Simulation summary

Q: What does r2SCAN and r2SCAN+rVV10 give for NH4BAsO4F (space group Cc)?
A: The highest polar LO phonon frequency is 3496 cm^-1.

Q: What does r2SCAN+U give for Ba4CaMn2MoO12 (space group R3m, No. 160)?
A: The u_rms of Ba along c at 298 K is 0.105 angstrom, the root-mean-square displacement of barium perpendicular to the c axis at 298 K is 0.091 angstrom, the u_rms of Ca along c at 298 K is 0.071 angstrom, the root-mean-square displacement of calcium perpendicular to the c axis at 298 K is 0.072 angstrom, the u_rms of Mn along c at 298 K is 0.066 angstrom and the root-mean-square displacement of manganese perpendicular to the c axis at 298 K is 0.070 angstrom.